First-principles data

formula; space group; system; functional; AMSET electron drift mobility at T = 900 K [cm2/V·s]; electron drift mobility along the second-best axis at T = 900 K from AMSET [cm2/V·s]; relative contribution of polar optical phonons to electron scattering in the pure crystal at 900 K [%]; inverse electron lifetime due to polar phonons in the impurity-free crystal at 900 K [per ps]; AMSET carrier mobility at an n-type doping level of 10¹⁹ cm⁻³ and T = 900 K [cm2/V·s]; σ (AMSET, n_e = 10¹⁹ cm⁻³, T = 900 K) [S/cm]
orthorhombic ordered MgTe0.25Se0.75; Pmn21; temperature: 900, bands: hse06, carriers: electrons, doping: 19; AMSET without the carriers' screening of phonons (r2SCAN's bands fitted to HSE06's, with spin-orbit coupling); 38; 37; 95; 194.4; 32; 51